| Compound | Space group | Functional | Result |
|---|---|---|---|
| CeNa₃O₅Tl | C2/m | r2SCAN | cell volume V 550.8 Å³; number of atoms in the cell 40 |
| O₆Sn₂Ti | Cmmm | r2SCAN | cell volume V (Z = 4) 415.8 Å³; volume per atom 11.55 Å³ |
| α-lead monoxide | P4/nmm | LDA | cell volume V 75.29 Å³; number of formula units Z 2 |
| Cu₄O₃₂Rh₃S₈Y | C2/m | HSE06 | cell volume V 1340 Å³; number of formula units Z 2 |
| Na4H2O2BrCl | Pm | PBEsol | cell volume V 158.0 Å³; number of formula units Z 1 |
| CuPt₂Zn | Pmmm | PBEsol | cell volume V (4 atoms) 54.45 Å³ |
| AgBaGaMg | R3m | PET-OMAD-S (machine-learned potential) | cell volume V (hexagonal axes) 331.0 Å³; number of formula units Z 3 |
| rutile NbO2 | P42/mnm | r2SCAN | cell volume V 70.66 Å³; number of atoms in the cell 6 |
| CrCdInF6 | P312 | PBEsol | cell volume V 151.0 Å³; number of atoms in the cell 9; volume per atom 16.77 Å³ |
| AlO₃V | R-3 | r2SCAN+U | cell volume V (hexagonal axes) 280.2 Å³; number of formula units Z 6 |
| NbNi₂Si₄Ta | P4mm | PBEsol | cell volume V (8 atoms) 108.0 Å³ |
| Ge₃Si₅ | P-43m | PBE | cell volume V (8 atoms) 172.4 Å³; volume per atom 21.55 Å³ |
| AlGa₂NP₂ | P3m1 | TM | cell volume V 102.3 Å³; number of atoms in the cell 6 |
| NiAu3Sn6 | P21/c | r2SCAN | cell volume V 448.4 Å³; number of atoms in the cell 20 |
| PtNi4CuAl4 | Amm2 | PBEsol | cell volume V (20 atoms) 241.8 Å³ |
| Ir | P63/mmc | PBEsol | cell volume V (4 atoms) 56.24 Å³; volume per atom 14.06 Å³ |